Computed values

- Ge3N4 (space group I-43d): DFT (LDA) cell volume V (28 atoms) 304.7 Å³
- Ca$_3$Ni$_2$PdPt$_6$ (space group R$\bar{3}$m, #166): DFT-r2SCAN cell volume V (hexagonal axes) 632.2 Å³, number of atoms in the cell 36
- Sr$_8$Al (space group I4/mmm, #139): DFT-r2SCAN cell volume V 863.6 Å³, number of formula units Z 2
- CsHTe$_3$ (space group P2$_1$, #4): DFT-PBEsol cell volume V 370.3 Å³, number of formula units Z 2, volume per atom 37.03 Å³
- SrCuMg$_2$F$_8$ (space group Cmmm, #65): DFT-PBEsol cell volume V (Z = 2) 313.5 Å³
- Cu$_2$AgAu$_2$Al$_2$ (space group C2/m, #12): DFT-r2SCAN cell volume V (Z = 2) 208.0 Å³
- Rb2Cs2Au8As3P (space group C222): DFT-r2SCAN cell volume V 1092 Å³, number of formula units Z 2
- C4H20B4Cl2N2O6 (space group P-1): PET-OMat-S+D3(BJ) (machine-learned potential) cell volume V 361.7 Å³, number of formula units Z 1